{"formula": "FLa₃N₄Si", "sg": "Pnma", "xc": "r²SCANh", "atomic volume [Å3/atom]": 14.7}